{"compound": "ZrAg2Te3", "space_group": "C2/m", "method": "r2SCAN+rVV10", "volume [Å³/atom]": 27.8}
{"compound": "RhSr2O4", "space_group": "I41/acd", "system": "at a temperature of 300 K", "method": "r²SCAN", "lattice thermal conductivity within one 100 nm grain (a) [W/(m K)]": 2.7, "lattice thermal conductivity within one 100 nm grain (b) [W/(m K)]": 2.7, "lattice thermal conductivity within one 100 nm grain (c) [W/(m K)]": 2.0}
{"compound": "Co2IrPt", "space_group": "Pmma", "method": "r²SCAN", "formation energy [eV/atom]": -0.04}
{"compound": "Ga3Ta5", "space_group": "I4/mcm", "method": "r²SCAN", "percent change of axes for 1 percent of volume (a)": 0.30, "percent change of axes for 1 percent of volume (c)": 0.39}
{"compound": "Ba4Ga2O7", "space_group": "P21/c", "system": "Sn on Ga's site, site 4e at 0.07 0.07 0.2", "method": "r2SCAN with HSE06 band edges", "remark": "further charges may be stable", "transition level above valence band (+1/-1) [eV]": 3.24, "transition level below conduction band (+1/-1) [eV]": 1.81}
{"compound": "stannite ZnCu2SiTe4", "system": "temperature: 300", "method": "r²SCAN", "lattice thermal conductivity in its best direction at 300 K by the Boltzmann equation in r2SCAN [W/(m K)]": 9.24, "mean lattice thermal conductivity with one isotope of each element at 300 K by the Boltzmann equation in r2SCAN [W/(m K)]": 8.83, "share of the heat-carrying phonons' scattering that is by four-phonon collisions at 300 K by the Boltzmann equation in r2SCAN [%]": 15.3, "free path beyond which half of the heat is carried at 300 K by the Boltzmann equation in r2SCAN [nm]": 140.3, "lattice thermal conductivity along a at 300 K by the Boltzmann equation in r2SCAN [W/(m K)]": 9.24, "lattice thermal conductivity along b at 300 K by the Boltzmann equation in r2SCAN [W/(m K)]": 9.24}
{"compound": "PtCs5As2", "space_group": "P63/mmc", "method": "r2SCAN+rVV10", "plasma frequency [eV]": 0.88, "rms Fermi velocity [×10⁵ m/s]": 1.43, "resistivity times mean free path [×10⁻¹⁶ Ω m²]": 102, "lowest plasma frequency [eV]": 0.60, "highest plasma frequency [eV]": 1.28, "resistivity times mean free path along best axis [×10⁻¹⁶ Ω m²]": 55.2}
{"compound": "WBa3O6", "space_group": "Fm-3m", "system": "valence-band holes", "method": "HSE06 + SOC", "Seebeck coefficient at 600 K (doping 1e+18 per cm³) [μV/K]": 881, "Seebeck coefficient at 600 K (doping 1e+19 per cm³) [μV/K]": 682, "Seebeck coefficient at 600 K (doping 1e+20 per cm³) [μV/K]": 484, "Seebeck coefficient at 600 K (doping 1e+21 per cm³) [μV/K]": 285}
{"compound": "Hf3Zr3MnSn2", "space_group": "P31m", "system": "neutral Mn-on-Zr antisite, 27-atom cell", "method": "r²SCAN", "density of states within about 0.4 eV of the Fermi level [states/eV per atom]": 0.812, "spin polarisation near the Fermi level [%]": 2.56, "net spin moment of the cell [μB]": 8.21, "largest spin moment on one atom [μB]": 3.993}
{"compound": "URb3Cs2O6", "space_group": "C2/m", "method": "r²SCAN", "magnetisation [T]": 0.043}
{"compound": "Ta3Ba4LiO12", "space_group": "Im-3m", "method": "GGA-PBEsol", "bulk modulus [GPa]": 138}
{"compound": "I41/amd ZrSiO4(110) on Pnma Ca2Ge(100)", "method": "r2SCAN+rVV10 with HSE06 band edges", "valence offset (film less substrate) [eV]": -5.58, "conduction offset (film less substrate) [eV]": 0.21}